Simulation summary

rhombohedral Gd$_2$RhAl$_6$Si$_4$ (R-3m) by r2SCAN → conventional cell volume (hexagonal axes, Z = 3) 757.8 Å³, volume per atom 19.43 Å³
hexagonal diamond Sn (P6$_3$/mmc) by PBEsol → conventional cell volume (4 atoms) 138.7 Å³
face-centered cubic Al by EAM (force field) → conventional cell volume 66.43 Å³, number of atoms in the cell 4
cubic ScAl$_3$N$_4$ (Pm-3m) by PBE → conventional cell volume (8 atoms) 74.93 Å³
Ba2GaO3 (P63mc) by r2SCAN → conventional cell volume (Z = 8) 902.9 Å³
tetragonal Hf$_4$Si$_3$AsTe$_4$ (P-42m) by PBEsol → conventional cell volume 260.9 Å³, number of atoms in the cell 12
hexagonal Mn$_2$AlN (P6$_3$/mmc) by r2SCAN → conventional cell volume (Z = 2) 92.80 Å³
B2 TiRu by PBE → conventional cell volume (2 atoms) 29.24 Å³, volume per atom 14.62 Å³
hexagonal CsI$_3$Br (P-6m2) by r2SCAN+rVV10 → conventional cell volume 220.6 Å³, number of formula units Z 1
MgSc2B6 (P6/mmm) by r2SCAN → conventional cell volume (Z = 1) 89.00 Å³
Cd2Hg3ZnS6 (P3m1) by PBEsol → conventional cell volume 290.5 Å³, number of formula units Z 1, volume per atom 24.21 Å³
triclinic C$_6$H$_{11}$NSe$_5$ (P1) by rVV10 → conventional cell volume (23 atoms) 292.7 Å³, volume per atom 12.73 Å³
monoclinic ZrNb$_2$MoB$_4$ (C2/m) by SevenNet-l3i5 (machine-learned potential) → conventional cell volume 203.8 Å³, number of formula units Z 2
rhombohedral Hg$_4$ZnBr$_{10}$ (R-3m) by r2SCAN+rVV10 → conventional cell volume (hexagonal axes, 45 atoms) 1283 Å³
ZnTe (F-43m) by MACE-MPA-0 (machine-learned potential) → conventional cell volume 238.9 Å³, number of atoms in the cell 8
orthorhombic CSi$_3$ (Imm2) by PBEsol → conventional cell volume (Z = 4) 235.8 Å³
Ti2TaSi (I-4) by r2SCAN → conventional cell volume (32 atoms) 521.9 Å³
orthorhombic Sr$_2$Mg$_2$SiGe (Ima2) by PBEsol → conventional cell volume 1217 Å³, number of formula units Z 8
SrMgIn2 (Cmcm) by r2SCAN+rVV10 → conventional cell volume (Z = 4) 439.7 Å³, volume per atom 27.48 Å³
rhombohedral SrYS$_2$ (R-3m) by r2SCAN → conventional cell volume (hexagonal axes) 285.2 Å³, number of atoms in the cell 12
rhombohedral RbLaIn$_2$Cl$_6$ (R3) by HSE06 → conventional cell volume (hexagonal axes) 1137 Å³, number of formula units Z 3
monoclinic Ge$_3$Si$_5$ (Pm) by PET-OMAD-S (machine-learned potential) → conventional cell volume (8 atoms) 167.2 Å³, volume per atom 20.90 Å³
tetragonal InGaTe$_2$ (I4/mcm) by PBEsol → conventional cell volume 455.4 Å³, number of formula units Z 4
Ge2ZrHfO6 (P4/mmm) by PBE → conventional cell volume (10 atoms) 139.2 Å³
monoclinic Sc$_2$AlGaN$_4$ (Pm) by SevenNet-l3i5 (machine-learned potential) → conventional cell volume 204.8 Å³, number of formula units Z 2, volume per atom 12.80 Å³
rhombohedral Ga$_4$PAs$_3$ (R3m) by GFN1-xTB (tight binding) → conventional cell volume (hexagonal axes) 566.5 Å³, number of formula units Z 3
rhombohedral Li$_4$SrAs$_2$ (R-3m) by LDA → conventional cell volume (hexagonal axes) 380.8 Å³, number of formula units Z 3
Sc6GaN7 (Immm) by PBE → conventional cell volume 316.9 Å³, number of atoms in the cell 28
monoclinic Tl$_2$MgVCl$_6$ (P2$_1$/c) by r2SCAN+U → conventional cell volume 491.6 Å³, number of formula units Z 2
Ca4I5Br3 (Cm) by PBEsol → conventional cell volume (24 atoms) 891.4 Å³
C4N4S3 (Pbcn) by r2SCAN+rVV10 → conventional cell volume 678.5 Å³, number of formula units Z 4
Zr2S3Se (P-3m1) by r2SCAN+D3(BJ) → conventional cell volume 282.0 Å³, number of atoms in the cell 12